{"formula": "ferroelectric orthorhombic hafnium oxide", "case": "Sr–Si complex (Sr_Hf–Si_Hf)", "xc": "r2SCAN", "remark": "some electrons of Si_Hf–Sr_Hf(-4) may be the host's own", "metastable (3-/4-) defect level above the top of the valence band [eV]": 4.58}
{"formula": "C-type yttrium oxide", "case": "O–Hf complex (Oᵢ–Hf_Y)", "xc": "r2SCAN", "metastable (1+/0) defect level above the top of the valence band [eV]": 1.27, "metastable (0/1-) defect level above the top of the valence band [eV]": 0.76}